Computed values

Within AM05, Cu6SeTe5 [Cm] is found to have a unit cell volume (Z = 2) of 561.9 Å³.
RuWO₄ [I4₁md] was studied in HSE06 hybrid DFT, where its conventional cell volume (Z = 4) equals 260.1 Å³.
SrIrCuZn [R3m] was studied in HSE06 hybrid DFT, where its volume of the conventional unit cell (hexagonal axes, Z = 3) equals 257.5 Å³ and its volume per atom equals 21.46 Å³.
LaYRhCu [Amm2] was studied in r2SCAN meta-GGA, where its cell volume V equals 181.2 Å³, its number of formula units Z equals 2 and its volume per atom equals 22.65 Å³.
Within r2SCAN+rVV10, C8H5NO5 [P21/c] is found to have a cell volume V of 725.8 Å³, a number of atoms in the cell of 76 and a volume per atom of 9.550 Å³.
cuprous ferrite [C2/m] was studied in DFT (PBEsol), where its cell volume V equals 87.36 Å³, its number of formula units Z equals 2 and its volume per atom equals 10.92 Å³.
Ba₂PdAl₄Si₃ [P4̄m2] was studied in r2SCAN meta-GGA, where its conventional cell volume equals 214.7 Å³ and its number of atoms in the cell equals 10.
Pb₂SeTe [Pmmn] was studied in PET-OMAD-S (machine-learned potential), where its unit cell volume equals 247.6 Å³ and its number of formula units Z equals 2.
Within HSE06 hybrid DFT, Rb₄SeTe [R3̄m] is found to have a volume of the conventional unit cell (hexagonal axes, 18 atoms) of 861.9 Å³.
Y₂InC [R3̄m] was studied in r2SCAN meta-GGA, where its unit cell volume (hexagonal axes) equals 274.4 Å³ and its number of formula units Z equals 3.
Within MACE-MPA-0 (machine-learned potential), Cd₃TeSe₂ [Cmc2₁] is found to have a unit-cell volume (Z = 4) of 776.1 Å³.
Al2PAs [P-4m2] was studied in PBEsol+D3(BJ), where its volume of the unit cell equals 84.67 Å³ and its number of formula units Z equals 1.
InAlS3 [P61] was studied in HSE06 hybrid DFT, where its unit cell volume equals 721.2 Å³ and its number of formula units Z equals 6.
ZrMoSe₄ [Cm] was studied in HSE06+D3(BJ), where its conventional cell volume equals 248.2 Å³ and its number of atoms in the cell equals 12.
Within r2SCAN meta-GGA, Nb4CoSi [P4/mcc] is found to have a volume of the conventional unit cell (Z = 2) of 191.2 Å³.
Within MACE-MPA-0 (machine-learned potential), Cd₂Mn₂PAs [P4mm] is found to have a volume of the unit cell of 101.5 Å³ and a number of formula units Z of 1.